DFT results

Within r²SCAN+U, Mg2 Ni1 O3 in Immm is found to have a net magnetization of 0.0 μ_B/atom.
Within HSE06, C vacancy in C16H6O8Pb2 in C2/m (site 4i at 0.2 0 0.66) (remark: further charges may be stable) is found to have a transition level ε(+/0) measured from the VBM of 0.22 eV, a transition level ε(+/0) measured down from the CBM of 3.03 eV, a transition level ε(0/-) measured from the VBM of 3.08 eV and a transition level ε(0/-) measured down from the CBM of 0.17 eV.
Bi2Te2S in R3m was studied in r²SCAN+rVV10, where its mean force-constant self-term for Bi equals 77 N/m, its mean force-constant self-term for Te equals 76 N/m and its mean force-constant self-term for S equals 59 N/m.
Within r²SCAN, In1 Ru2 Y5 in I4/mcm is found to have a magnetization of 0.022 T and a spin polarization of the density of states at the Fermi level of 2 %.
Within HSE06, Sc3Ti2TaN6 in C2/m is found to have a calculated energy gap including spin-orbit interaction of 0.00 eV.
Within r²SCAN+rVV10, Ba1 Lu2 Se4 in Pnma is found to have a mean atoms-in-molecules (AIM) basin volume for Ba of 26.3 Å³, a mean atoms-in-molecules (AIM) basin volume for Lu of 14.7 Å³ and a mean atoms-in-molecules (AIM) basin volume for Se of 34.1 Å³.
Within r²SCAN, Ag1 Au3 Sr2 in Cm is found to have a reflectance dip wavelength of 710 nm and a minimum reflectance of the dip of 42 %.
CuZn (110)/rock salt-type TaN (001) was studied in r²SCAN+rVV10, where its wetting angle θ equals 68.6 degrees and its film–substrate separation equals 2.08 angstrom.
Within r²SCAN, ZrTa2Mo in Immm is found to have a calculated energy gap including spin-orbit interaction of 0.00 eV.
Within r²SCAN, La2Ni2Cu in P4/mbm is found to have a spectral extent of optical hyperbolicity of 0.00 eV and an average imaginary part of the interband relative permittivity (800–2500 nm) of 43.
B2 Li4 N4 Ra1 in C2/c was studied in HSE06, where its calculated minimum vertical gap between the valence and conduction bands equals 4.11 eV, its calculated energy gap including spin-orbit interaction equals 3.73 eV and its calculated smallest direct gap including spin–orbit coupling (SOC) equals 4.11 eV.
SrRh4As2 in P42/mnm was studied in r²SCAN, where its mean net atomic charge of Sr from Bader analysis equals 1.37 e, its mean net atomic charge of Rh from Bader analysis equals -0.23 e and its mean net atomic charge of As from Bader analysis equals -0.23 e.
Within r²SCAN, Ba7 O6 in I4/mmm is found to have a minimum plasma energy over polarizations of 1.14 eV, a ratio of the second-largest to the largest principal plasma energy of 1, a solar absorption efficiency of a flat surface of 79 %, a negative of the ratio of the real to the imaginary part of the permittivity at 1550 nm of 1.04, a reflectance (1550 nm) of 40 % and a ΔR between polarizations at 1550 nm of 45 points.
CeNF in P4/nmm (at 600 K) was studied in r²SCAN, where its median phonon group velocity (heat-carrying modes, κ_max direction) equals 2.6 km/s and its κ-weighted median phonon lifetime for transport along the most conductive direction equals 1.0 ps.
C4H9ClN2 in C2/c was studied in r²SCAN+rVV10, where its E_above_hull equals 134 meV per atom, its cohesive energy E_c equals 4.18 eV/atom and its volumetric mass density equals 1.39 g cm⁻³.
Ba1 In1 Rh1 Sr2 in P4/mmm was studied in r²SCAN, where its enthalpy of formation equals -0.3 eV/atom.
Within r²SCAN, Au5 In1 in Cmmm (remark: metallic, and in good metals electrons carry most of the heat) is found to have a B/G of 7.88, a v_l of 3.08 km/s, a speed of sound (transverse waves) of 1.02 km/s, a Debye velocity of 1.16 km/s, a θ_D of 131 K and a minimum lattice thermal conductivity κ_min of 0.41 W m-1 K-1.
Within r²SCAN with HSE06 band edges, a v(V) center in Ag1 Mg1 O4 V1 in Pnma (remark: further charges may be stable) is found to have a transition level ε(0/-) measured from the VBM of 1.29 eV, a transition level ε(0/-) measured down from the CBM of 2.53 eV, a transition level ε(-/2-) measured from the VBM of 1.83 eV, a transition level ε(-/2-) measured down from the CBM of 1.99 eV, a transition level ε(2-/4-) measured from the VBM of 2.45 eV and a transition level ε(2-/4-) measured down from the CBM of 1.37 eV.
RuCoSi4 in R-3m was studied in SCAN (remark: doubtful: it includes the strain energy of another functional's geometry), where its enthalpy of formation equals -0.3 eV/atom.
Ti2TaZn6 in P6/mmm was studied in r²SCAN, where its mean atoms-in-molecules (AIM) basin volume for Ti equals 11.8 Å³, its mean atoms-in-molecules (AIM) basin volume for Ta equals 16.4 Å³ and its mean atoms-in-molecules (AIM) basin volume for Zn equals 15.8 Å³.
Within r²SCAN, at 300 K with vibrations, epsilon1-Cu3Ge is found to have a r2SCAN volume at room temperature including vibrational effects of 12.60 Å³ per atom.
Co1 Mn1 Ni1 Pt6 in Fmm2 was studied in GGA-PBEsol, where its atomic volume equals 14 Å³ per atom.
C2 Fe1 La2 in C2/m was studied in r²SCAN, where its mean atoms-in-molecules (AIM) basin volume for La equals 22.2 Å³, its mean atoms-in-molecules (AIM) basin volume for Fe equals 15.2 Å³ and its mean atoms-in-molecules (AIM) basin volume for C equals 15.8 Å³.
VFeCoZn in F-43m was studied in GGA-PBEsol, where its lowest optical-branch frequency at the BZ center (negative for an imaginary mode) equals 224.2 cm^-1.
A H(i) center in xenotime-type ScPO4 (defect formation energy minimized over growth conditions) was studied in r²SCAN with HSE06 band edges, where its defect formation energy ΔH_D,q (q = +1, E_F = E_V) equals -1.71 eV and its defect formation energy ΔH_D,q (q = -1, E_F = E_V) equals 7.90 eV.
Within r²SCAN, CaAgSi2 in Pnma is found to have a distance between nearest silicon atoms of 2.33 angstrom, a d_NN(Ag–Si) of 2.57 angstrom and a d_NN(Ca–Si) of 3.08 angstrom.
Within r²SCAN, Nb2 Pt1 V3 in P6_3/mmc is found to have a PDOS(E_F) of niobium 4d orbitals per eV per atom of Nb of 0.99, a PDOS(E_F) of vanadium 3d orbitals per eV per atom of V of 0.97 and a PDOS(E_F) of platinum 5d orbitals per eV per atom of Pt of 0.41.
P-type carriers in As2 Ga2 Sr1 in P2/m was studied in r²SCAN with spin–orbit coupling (remark: The undoped crystal's own electrons and holes change the coefficient by 10 μV/K or more up to 10¹⁹ per cm³ at 900 K, and the second set's often at heavier doping and lower temperature too. Those values hang on the gap, and on giving electrons and holes the same relaxation time. r2SCAN usually makes a gap too narrow. HSE06 gives these bands a gap of 0.83 eV), where its Seebeck coefficient at 900 K and a carrier concentration of 1e+18 cm⁻³ equals 124 uV/K, its Seebeck coefficient at 900 K and a carrier concentration of 1e+19 cm⁻³ equals 341 uV/K and its Seebeck coefficient at 900 K and a carrier concentration of 1e+20 cm⁻³ equals 165 uV/K.
amorphous Si78C13N9 at 2.483 g/cm³ was studied in r²SCAN+rVV10 (remark: a learned potential made the glass; this method failed its lab check; its conductivities tend to be low), where its AF thermal conductivity at 100 K equals 0.417 W m-1 K-1, its AF thermal conductivity at 150 K equals 0.578 W m-1 K-1, its AF thermal conductivity at 200 K equals 0.674 W m-1 K-1, its AF thermal conductivity at 250 K equals 0.733 W m-1 K-1, its AF thermal conductivity at 400 K equals 0.813 W m-1 K-1 and its AF thermal conductivity at 500 K equals 0.835 W m-1 K-1.
Fe1 Pt2 Rh1 in P4/mmm was studied in r²SCAN, where its ρλ product along the least favorable axis equals 8.98 ×10⁻¹⁶ Ω m² and its spin polarization of the current equals 27 %.
N1 Na5 O4 W1 in Cmc2_1 was studied in r²SCAN, where its zz component of the W electric-field-gradient tensor in its principal axis system equals 27.5 ×10²¹ V/m², its EFG asymmetry (W) equals 0.19, its zz component of the N electric-field-gradient tensor in its principal axis system equals -2.16 ×10²¹ V/m², its EFG asymmetry (N) equals 0.35, its magnitude of the N quadrupole coupling constant equals 1.07 MHz and its highest NQR transition frequency for N equals 0.892 MHz.
(H3O)PF6 in P-1 was studied in r²SCAN+rVV10 shifted to the HSE06 gap, where its static refractive index n(0) equals 1.39, its high-frequency dielectric constant ε_∞ equals 1.94, its index of refraction at 589 nm equals 1.40, its Δn (long-wavelength limit) equals 0.026, its optical anisotropy Δn (589 nm) equals 0.026 and its ν_d equals 150.